DFT results

formula  symmetry  system  method  remark  result
orthorhombic gadolinium titanate (Gd2Ti2O7)  Cmc2_1, #36  -  DFT (r2SCAN)  -  me* 3.40 m₀
tetragonal Ga2SbBi  P-4m2, #115  -  PET-OMAD-S (machine-learned potential)  -  bulk elastic modulus 43 GPa
LaBrClI  P-1  2 + 2 superlattice  MACE-MPA-0 (machine-learned potential)  -  bulk elastic modulus 23 GPa
ZnIn12Bi3  P4/mmm  -  DFT (r2SCAN)  -  plasma frequency 5.94 eV; rms Fermi velocity ⟨v_F²⟩^(1/2) 9.47 ×10⁵ m/s; ρλ 14.4 ×10⁻¹⁶ Ω m²; lowest plasma frequency ωp 5.86 eV; highest plasma frequency ωp in any direction 6.10 eV; product of resistivity and electron mean free path along the most favourable axis 14.2 ×10⁻¹⁶ Ω m²
orthorhombic AlZrZn2  Amm2, #38  -  hybrid DFT (HSE06)  -  average DOS within approximately ±0.2 eV of the Fermi level 0.443 states/eV per atom; average Fermi velocity 5.265 10⁵ m/s
tetragonal RbK3Mn2F12  P-4m2, #115  -  r²SCAN+U  -  total magnetic moment per atom 0.00 μB per atom
tetragonal SrBiSe2F(001) surface  P4/nmm, #129  Se termination above Bi  r²SCAN+rVV10  -  calculated surface gap 0.61 eV
monoclinic Ca5LaS6  C2/m, #12  -  DFT (r2SCAN)  -  reflectance at 450 nm 13 %; reflectance at 550 nm 10 %; reflectance at 633 nm 7 %; reflectance at 650 nm 7 %
orthorhombic BeGe2O5  Pnnm, #58  temperature: 300  Boltzmann equation in r²SCAN  -  direction-averaged lattice contribution to the thermal conductivity at room temperature from Boltzmann transport theory at the r2SCAN level 18.11 W m-1 K-1; lattice thermal conductivity along the least conductive direction at room temperature (r2SCAN) 15.0 W m-1 K-1; max/min LTC anisotropy at room temperature (DFT-r2SCAN + BTE) 1.39; mean relative phonon linewidth at room temperature (BTE, r2SCAN) 1.04 %; proportion of κL due to wave-like phonon tunnelling at room temperature (Boltzmann equation, r2SCAN) 2.65 %
monoclinic Bi3Se2S2(111) surface  C2/m, #12  -  RPBE  relaxed again to a c axis 7% longer than its try's  H adsorption energy (RPBE) 0.03 eV; energy of adsorption of OH (GGA-RPBE) -0.22 eV; RPBE ΔΔE_ads (H − OH) 0.26 eV
hexagonal SrAs  P-62m, #189  calculated at 600 K  r²SCAN+rVV10  -  frequency at 50% cumulative lattice thermal conductivity for 100 nm grains 66 cm-1; frequency at 90% cumulative lattice thermal conductivity for 100 nm grains 122 cm-1
CaHfO3/BaSn0.75Ti0.25O3 heterojunction (substrate: SrHfO3(001))  -  -  a dielectric-dependent hybrid+SOC  this method failed a lab check: barrier for electrons  conduction band discontinuity ΔEc (positive if higher in the second layer) -2.19 eV
tetragonal Ti3Sb  I4/mmm, #139  lead substitutional on antimony (Pb_{Sb}), 1 out of 9  DFT (PBEsol)  -  substitutional energy 1.13 eV
orthorhombic CaIrGa2Al2  Pmma, #51  -  DFT (r2SCAN)  -  CIELAB lightness L* 80; a* coordinate in CIELAB color space 0.00; b* coordinate in CIELAB colour space -3; chroma C* 3
trigonal SrNbSbO6  P-31c, #163  -  hybrid DFT (HSE06)  -  high-frequency dielectric constant ε∞ 3.56; refractive index (RI) 1.89; double refraction 0.274; R (below Eg) 0.094; electronic polarizability αe 14.4 Å³ per formula unit
a-Te73As16Ge11  -  -  r²SCAN+rVV10  a learned potential made the glass  site-averaged As Born charge 0.98 e; site-averaged Ge Born charge 2.06 e; site-averaged Te Born charge -0.52 e
orthorhombic MnAu3Al2  Cmmm, #65  -  DFT (r2SCAN)  -  manganese 3d occupation number per atom 5.6; normalized first moment of the occupied Mn 3d projected density of states about EF -3.36 eV; gold 5d occupation number per atom 9.6; normalized first moment of the occupied Au 5d projected density of states about EF -5.75 eV; aluminum 3p occupation number per atom 2.5; normalized first moment of the occupied Al 3p projected density of states about EF -4.83 eV
tetragonal Fr4KF5  I4/m, #87  -  DFT (r2SCAN)  -  energy above hull (E_hull) 22 meV atom⁻¹; calculated density 6.27 g/cm^3; formation energy E_f calculated with spin–orbit coupling (SOC) -2.776 eV per atom
rhombohedral Mg3Pd2  R-3, #148  -  DFT (r2SCAN)  -  palladium 4d occupation number per atom 9.7; normalized first moment of the occupied Pd 4d projected density of states about EF -3.20 eV
hexagonal Hf4CuZnN2  P-6m2, #187  -  PET-MAD-S 1.6 (machine-learned potential)  -  min. optical phonon freq. at Γ (imag. as negative) 41.53 cm-1
monoclinic BaSrSb2As2  Pm, #6  -  r²SCAN+rVV10  -  spectral width of the indefinite-permittivity range 0.00 eV; average imaginary part of the interband relative permittivity (800–2500 nm) 18
monoclinic TiNbS4  P2/m, #10  -  r²SCAN+rVV10  -  imaginary dielectric function ε2 (interband only) at 3 eV 2.8; imaginary dielectric function ε2 (interband only) at 5 eV 10
cubic Mg4Co7As6  Im-3m, #229  -  DFT (r2SCAN)  -  imaginary dielectric function ε2 (interband only) at 0.5 eV 20; imaginary dielectric function ε2 (interband only) at 0.75 eV 27; imaginary dielectric function ε2 (interband only) at 1 eV 39; imaginary dielectric function ε2 (interband only) at 1.25 eV 28; imaginary dielectric function ε2 (interband only) at 1.5 eV 24; imaginary dielectric function ε2 (interband only) at 2 eV 22
monoclinic Na4B5C5  Cm, #8  -  DFT (r2SCAN)  -  bulk elastic modulus 130 GPa